DFT results

r2SCAN meta-GGA predicts that Ir1 Ni2 Ru2 (P21/m, No. 11) has a DOS at the Fermi level (SOC included) of 1.22 per eV per atom and a cohesive energy E_c including the spin-orbit interaction of 5.49 eV/atom.
r2SCAN meta-GGA gives Bi1 Ca6 O8 (Fm-3m, No. 225) a DOS at the Fermi level (SOC included) of 0.21 per eV per atom.
r2SCAN meta-GGA gives Ni4 Sb12 Sn1 (Im-3, No. 204) a DOS at the Fermi level (SOC included) of 0.55 per eV per atom.
r2SCAN meta-GGA gives Ta4Nb5Rh2 (C2/m) a DOS at the Fermi level (SOC included) of 0.60 per eV per atom and a cohesive energy E_c including the spin-orbit interaction of 6.81 eV/atom.
r2SCAN+rVV10 predicts that Se6 Sn2 Tl3 Y1 (C2/m, No. 12) has a DOS at the Fermi level (SOC included) of 0.49 per eV per atom.
r2SCAN+rVV10 predicts that Sb4 Se1 Te2 (R-3m, No. 166) has a DOS at the Fermi level (SOC included) of 0.08 per eV per atom.
r2SCAN meta-GGA gives Ca3Ir2Si3 (Pnma) a DOS at the Fermi level (SOC included) of 0.50 per eV per atom and a cohesive energy E_c including the spin-orbit interaction of 4.93 eV/atom.
r2SCAN meta-GGA gives Al2 Au10 Bi1 (Fmmm, No. 69) a DOS at the Fermi level (SOC included) of 0.35 per eV per atom.